DFT results

GW (G₀W₀@PBEsol) run on trigonal In₂ScN₃ (P3̄m1, No. 164) finished: theoretical smallest direct gap = 1.896 eV